Calculated properties

Zn2(O2)F4 (C2/m); r2SCAN+rVV10; stiffness coefficient c46: 3.4 GPa
La4NiRh (P21/m); DFT (r2SCAN); stiffness coefficient c46: -5.3 GPa
Y6InAs2Te3 (C2/m); r2SCAN+rVV10; stiffness coefficient c11: 150 GPa; stiffness coefficient c12: 21.6 GPa; stiffness coefficient c13: 27.1 GPa; stiffness coefficient c22: 116 GPa; stiffness coefficient c23: 65.7 GPa; stiffness coefficient c33: 113 GPa
Mg2NiGe2 (C2/m); DFT (r2SCAN); stiffness coefficient c11: 140 GPa; stiffness coefficient c12: 42.4 GPa; stiffness coefficient c13: 75.1 GPa; stiffness coefficient c22: 164 GPa; stiffness coefficient c23: 54.6 GPa; stiffness coefficient c33: 122 GPa
Zr2Fe2Zn (Immm); DFT (r2SCAN); stiffness coefficient c11: 174 GPa; stiffness coefficient c12: 97.3 GPa; stiffness coefficient c13: 102 GPa; stiffness coefficient c22: 171 GPa; stiffness coefficient c23: 68.9 GPa; stiffness coefficient c33: 178 GPa
Sr2CoScO5 (P21); r2SCAN+U; stiffness coefficient c46: -2.1 GPa
Y2GaAl2 (C2/m); DFT (r2SCAN); stiffness coefficient c46: -2.0 GPa
Zr3Ir2PdIn2Al (Amm2); DFT (r2SCAN); stiffness coefficient c11: 157 GPa; stiffness coefficient c12: 117 GPa; stiffness coefficient c13: 131 GPa; stiffness coefficient c22: 249 GPa; stiffness coefficient c23: 105 GPa; stiffness coefficient c33: 252 GPa
HfTi4Mn (C2/m); DFT (r2SCAN); stiffness coefficient c44: 57.2 GPa; stiffness coefficient c55: 67.1 GPa; stiffness coefficient c66: 72.1 GPa; stiffness coefficient c15: 9.0 GPa; stiffness coefficient c25: -8.6 GPa; stiffness coefficient c35: -4.2 GPa
β-KBiP2Se6; r2SCAN+rVV10; stiffness coefficient c46: 2.4 GPa
Bi2CuAlS5 (Cmc21); DFT (r2SCAN); stiffness coefficient c11: 112 GPa; stiffness coefficient c12: 12.9 GPa; stiffness coefficient c13: 22.9 GPa; stiffness coefficient c22: 23.2 GPa; stiffness coefficient c23: 19.9 GPa; stiffness coefficient c33: 54.8 GPa
CsC3ON3 (P21/c); DFT (r2SCAN); stiffness coefficient c46: 0.8 GPa
La7Os4C9 (C2/m); DFT (r2SCAN); stiffness coefficient c46: -5.7 GPa
Sr2GaSnN (P21/m); r2SCAN+rVV10; stiffness coefficient c44: 32.0 GPa; stiffness coefficient c55: 28.6 GPa; stiffness coefficient c66: 34.6 GPa; stiffness coefficient c15: 7.5 GPa; stiffness coefficient c25: 1.6 GPa; stiffness coefficient c35: 7.3 GPa
WNiIr (Imm2); DFT (r2SCAN); stiffness coefficient c11: 543 GPa; stiffness coefficient c12: 264 GPa; stiffness coefficient c13: 142 GPa; stiffness coefficient c22: 408 GPa; stiffness coefficient c23: 274 GPa; stiffness coefficient c33: 575 GPa
Ac3ScP2N6 (P-3m1); DFT (r2SCAN); stiffness coefficient c11: 272 GPa; stiffness coefficient c12: 84.3 GPa; stiffness coefficient c13: 65.9 GPa; stiffness coefficient c33: 217 GPa; stiffness coefficient c44: 60.9 GPa; stiffness coefficient c14: 17.7 GPa